Simulation summary

At the r²SCAN+rVV10 and r²SCAN level, C₇H₁₄O₂Cl₂ (P1, triclinic) shows a Fröhlich α (electrons) of 1.92, an electron polaron stabilization energy of 64 meV, a conduction-band polaron mass of 1.7 m_0 and a mean longitudinal optical phonon energy of 33 meV.

According to DFT-PBEsol, Nb₃Si₂(100) surface (P4/mbm, tetragonal) (10.1 Å film) has a surface energy γ of 2.71 J/m2.

At the DFT-r2SCAN level, Ti₂MoCo (P4/mmm, tetragonal) shows a Ti 3d projected DOS at the Fermi level (states/eV per Ti atom) of 0.65, a Mo 4d projected DOS at the Fermi level (states/eV per Mo atom) of 1.01 and a Co 3d projected DOS at the Fermi level (states/eV per Co atom) of 0.36.

At the DFT-r2SCAN level, WFe₂Pt₉ (P4/mmm, tetragonal) shows a magnetic moment of 0.00 μB per atom.

According to DFT-r2SCAN, Ti₆FeCo (I4/mmm, tetragonal) has a m(Fe) of 1.38 μ_B and a m(Co) of 1.33 μ_B.

At the r²SCAN+U+rVV10 level, Ni₂(SeO₃)(SeO₄) (Cm, monoclinic) (remark: elastically unstable) shows a 46 component of the elastic stiffness tensor in Voigt notation of 2.3 GPa.

According to DFT-r2SCAN, the 99Ru Mössbauer spectrum of Ti2NiRu (P4/mmm) has a Ru IS vs. Ru metal of 0.20 mm/s, a quadrupole coupling eQV_zz at the Ru site of -0.15 mm/s, an EFG tensor eigenvalue Vzz for Ru of -1.95 ×10²¹ V/m² and a Ru quadrupolar asymmetry parameter ηQ of 0.15.

At the r²SCAN+SOC level, n-type carriers in BaAl₂Te₄ (Cccm, orthorhombic) shows an absolute Seebeck coefficient S(T = 600 K) at doping level N = 1e+18 cm⁻³ of -443 μV/K, an absolute Seebeck coefficient S(T = 600 K) at doping level N = 1e+19 cm⁻³ of -250 μV/K and an absolute Seebeck coefficient S(T = 600 K) at doping level N = 1e+20 cm⁻³ of -95 μV/K.

At the DFT-HSE06 level, In₂Al₄P₃As₃ (P3m1, trigonal) (-2% biaxial strain in the (0001) plane) shows a lowest optical-branch frequency at the BZ center (negative for an imaginary mode) of 36.93 cm-1.

According to DFT-HSE06, Li₁₁Co₂O₈ (Pmm2, orthorhombic) has a largest sphere-integrated Co moment magnitude of 2.87 μ_B and a largest sphere-integrated O moment magnitude of 0.22 μ_B.

At the DFT-r2SCAN level, the random-alloy phase of Pt₀.₆₃₃Ag₀.₃₆₇S (P4₂/mmc, tetragonal) shows a ΔE_mix of 8.7 meV/atom, an enthalpic interaction parameter of 0.075 eV per shared site, a calculated density of 8.08 g/cm³ and a deviation from Vegard's law, (V − V_Vegard)/V_Vegard of 0.3 %.

At the DFT-r2SCAN level, ScGe (Cmcm, orthorhombic) shows a phonon energy at 50% accumulation of the 77 K electrical resistivity of 18 meV.